Calculated properties

compound & space group & theory & result \\
\hline
AuIn$_2$ intermetallic & P6$_3$/mmc, hexagonal & PET-OMAD-S (machine-learned potential) & cell volume (6 atoms) 134.9 Å³; volume per atom 22.48 Å³ \\
FeRuCo$_6$Si$_8$ (iron ruthenium cobalt silicide) & R3, rhombohedral & SevenNet-l3i5 (machine-learned potential) & cell volume (hexagonal axes) 539.0 Å³; number of formula units Z 3 \\
PbCdUO6 & Cmmm & r2SCAN & cell volume (Z = 4) 516.2 Å³ \\
AlW4Mo5 & P4/mmm & PET-OMAD-S (machine-learned potential) & cell volume 153.9 Å³; number of atoms in the cell 10 \\
LiBaSrAu & Pmmn & r2SCAN & cell volume 279.0 Å³; number of formula units Z 2 \\
BiFeO3 & P4mm & r²SCAN+rVV10 & cell volume (5 atoms) 64.72 Å³ \\
InLi$_2$SbSe$_4$ & I$\bar{4}$m2, tetragonal & MS-B86bl & cell volume (16 atoms) 362.4 Å³ \\
VTaYLuO$_8$ & I$\bar{4}$, tetragonal & r2SCAN & cell volume 285.4 Å³; number of atoms in the cell 24 \\